Simulation summary

Mn3Pd12Sb [No. 123]
functional: DFT-r2SCAN
energy above hull: 9 meV/atom
cohesive energy: 4.21 eV/atom
states at Fermi level: 0.60 per eV per atom
unenhanced Sommerfeld coefficient: 22.7 mJ/(mol K²)
density: 10.68 g/cm³
formation energy with spin-orbit coupling: -0.367 eV/atom